DFT results

formula	method	work per unit area to rigidly separate the interface [J/m2]	interfacial spacing [Å]	WF of the contact [eV]	change in vacuum level upon adsorption of the 2D material [eV]
1L InSe/NbC(100)	r2SCAN+rVV10	0.512	3.09	3.66	0.466